DFT results

Calculations on Cs2RbNpBr6 [P21/c] with r²SCAN+U yield a mean Bader charge (Cs) of 0.87 e, a mean Bader charge (Rb) of 0.85 e, a mean Bader charge (Np) of 2.00 e and a mean Bader charge (Br) of -0.77 e.
Calculations on Mg30CoMnO32 [P4/mmm] with r²SCAN+U yield a mean Bader charge (Mg) of 1.74 e, a mean Bader charge (Co) of 1.31 e, a mean Bader charge (Mn) of 1.47 e and a mean Bader charge (O) of -1.72 e.
Calculations on Al2TiCl8 [C2/c] with r²SCAN+U+rVV10 yield a mean Bader charge (Al) of 2.45 e, a mean Bader charge (Ti) of 1.55 e and a mean Bader charge (Cl) of -0.81 e.
With r2SCAN, we obtain for LaSi5 [C2/m] a mean Bader charge (La) of 1.48 e and a mean Bader charge (Si) of -0.30 e.